Sr2Mg0.75Ca0.25WO6 [No. 87], statistically disordered mixed crystal by HSE06 (remark: The cell didn't keep the structure that is given, since the atoms of one kind of site moved 0.30 Å together, so its values are those of a distorted form) -> band gap from the valence band maximum to the conduction band edge near k = (0.32, 0.34, 0) 4.61 eV, band gap from the valence band maximum to the conduction band edge near k = (0.17, 0.17, 0) 4.71 eV, bandgap to the zone-center conduction band edge 4.75 eV
Ga0.9Sc0.1TaO4 [No. 13], statistically disordered mixed crystal by HSE06 -> band gap from the valence band maximum to the conduction band edge near k = (0.29, 0.49, 0.35) 5.39 eV, band gap from the valence band maximum to the conduction band edge near k = (0.12, 0, 0.36) 5.47 eV, band gap to the lowest conduction band at (0, 0.5, 0) on the Brillouin zone boundary 5.57 eV, band gap from the valence band maximum to the conduction band edge near k = (0.36, 0, −0.39) 5.64 eV
Cu0.875Ag0.125AlS2 [No. 122], statistically disordered mixed crystal by HSE06 -> band gap to the lowest conduction band at (0, 0, 1) on the Brillouin zone boundary 3.38 eV
Ga0.9In0.1TaO4 [No. 13], statistically disordered mixed crystal by HSE06 -> band gap from the valence band maximum to the conduction band edge near k = (0.29, 0.49, 0.35) 5.37 eV, band gap to the lowest conduction band at (0, 0.5, 0) on the Brillouin zone boundary 5.58 eV